DFT results

| crystal | space group | system | theory | result |
|---|---|---|---|---|
| trigonal Pb2Sn4S3Se3(10-10) | P-3m1, trigonal | 3.6 Å slab | PBEsol | VBM depth below vacuum 4.67 eV |
| monoclinic KPuBr4 | C2/m, monoclinic | - | r2SCAN+rVV10 | mean atomic volume 35.9 A^3/atom |
| tetragonal Ni8As | I4/mmm, tetragonal | - | r2SCAN | Re(ε) at 633 nm -12; imaginary part of the dielectric function at 633 nm 22 |
| orthorhombic ZrRh6In5 | Cmmm, orthorhombic | - | r2SCAN | ρλ figure of merit along the worst transport axis 34.0 ×10⁻¹⁶ Ω m² |